Computed values

At the PBEsol level, Cs2CdZnF6 in Fm-3m shows a conventional cell volume (40 atoms) of 646.2 Å³. According to r²SCAN, triclinic SrZr(PO4)2 in P-1 has a conventional cell volume (Z = 2) of 313.4 Å³. At the r²SCAN level, monoclinic RuBi2 intermetallic in C2/m shows a conventional cell volume of 312.5 Å³, a number of formula units Z of 4 and a volume per atom of 26.04 Å³. At the r²SCAN level, orthorhombic YTaRhIrSb2 in I212121 shows a conventional cell volume (24 atoms) of 510.0 Å³ and a volume per atom of 21.25 Å³. According to r²SCAN, orthorhombic TaV2CAs in Cmcm has a conventional cell volume (20 atoms) of 256.2 Å³ and a volume per atom of 12.81 Å³. At the PBE level, rhombohedral palladium nickel silicide PdNiSi4 in R-3m shows a conventional cell volume (hexagonal axes) of 268.6 Å³ and a number of formula units Z of 3. According to r2SCAN+rVV10, monoclinic sodium mercury selenide NaHgSe in C2/m has a conventional cell volume of 324.1 Å³, a number of atoms in the cell of 12 and a volume per atom of 27.00 Å³. At the r2SCAN+rVV10 level, rhombohedral Bi2Ge3Te6 in R3m shows a conventional cell volume (hexagonal axes) of 1007 Å³, a number of atoms in the cell of 33 and a volume per atom of 30.53 Å³. According to HSE06, orthorhombic HfSn2SiO8 in Immm has a conventional cell volume (Z = 2) of 265.4 Å³. At the WC level, wurtzite AlSb shows a conventional cell volume (Z = 2) of 116.3 Å³. According to PBEsol, monoclinic CrMoN3F3 in Cm has a conventional cell volume (Z = 2) of 227.1 Å³ and a volume per atom of 14.19 Å³. According to rVV10, monoclinic C13H6Cl2N3O2 in P21/c has a conventional cell volume of 1228 Å³ and a number of formula units Z of 4. At the SevenNet-l3i5 (machine-learned potential) level, tetragonal calcium barium zirconium oxide CaBaZr2O6 in P4mm shows a conventional cell volume of 150.9 Å³, a number of atoms in the cell of 10 and a volume per atom of 15.09 Å³. At the r²SCAN level, orthorhombic Ga5Sb3Te3 in Pmm2 shows a conventional cell volume of 336.3 Å³, a number of formula units Z of 1 and a volume per atom of 30.57 Å³. According to r²SCAN, ScZr3P4 in P2/c has a conventional cell volume of 296.6 Å³ and a number of formula units Z of 2. At the PBE level, CaBe2Ge2-type YIr2Si2 shows a conventional cell volume of 168.2 Å³ and a number of atoms in the cell of 10. At the r²SCAN level, monoclinic zinc hafnium nitride Zn19Hf20N40 in Cm shows a conventional cell volume (158 atoms) of 1945 Å³. According to PBEsol, Ba2MnCdO4 in P4/mmm has a conventional cell volume (8 atoms) of 136.0 Å³. At the PET-OMat-S+D3(BJ) (machine-learned potential) level, triclinic C18H4Cl4N4S4 in P-1 (remark: doubtful: it relaxed to a cell whose proportions differ from the given one's by over 8%) shows a conventional cell volume (34 atoms) of 454.8 Å³ and a volume per atom of 13.38 Å³. According to r²SCAN, La8MgGa2 in Immm has a conventional cell volume (22 atoms) of 695.4 Å³. At the r²SCAN level, triclinic Cu2Hg2Sc2TeS5 in P1 shows a conventional cell volume of 286.3 Å³, a number of atoms in the cell of 12 and a volume per atom of 23.86 Å³. According to PBEsol, hexagonal strontium calcium oxide SrCaO2 in P-6m2 has a conventional cell volume of 59.98 Å³ and a number of formula units Z of 1. According to r²SCAN, KSr2NbS5 in I4/mcm has a conventional cell volume of 949.7 Å³ and a number of atoms in the cell of 36. At the PET-MAD-S 1.6+D3(BJ) (machine-learned potential) level, orthorhombic Ga4P2AsSb in Pmm2 shows a conventional cell volume (8 atoms) of 179.9 Å³. According to PBEsol, tetragonal lithium indium selenide LiInSe2 in I41/amd has a conventional cell volume of 343.4 Å³ and a number of atoms in the cell of 16. At the PBEsol level, rhombohedral HNiOCl in R3m shows a conventional cell volume (hexagonal axes, 12 atoms) of 150.8 Å³. According to MACE-MPA-0 (machine-learned potential), monoclinic magnesium cadmium zinc oxide Mg2CdZnO4 in C2/m has a conventional cell volume of 524.3 Å³ and a number of atoms in the cell of 48. According to r²SCAN, ZrTl in I4/mcm has a conventional cell volume of 746.2 Å³ and a number of formula units Z of 16. At the HSE06 level, orthorhombic magnesium niobium oxide MgNb2O4 in Pnnm shows a conventional cell volume (Z = 2) of 154.4 Å³. At the BLYP level, trigonal zinc tin nitride ZnSnN2 in P3m1 shows a conventional cell volume of 58.98 Å³, a number of atoms in the cell of 4 and a volume per atom of 14.75 Å³. At the PBEsol+D3 level, CdSe in I4/m shows a conventional cell volume (Z = 8) of 522.9 Å³. According to PET-OMAD-S (machine-learned potential), Ga3AlAsSb2P in Pm has a conventional cell volume of 197.8 Å³, a number of atoms in the cell of 8 and a volume per atom of 24.72 Å³.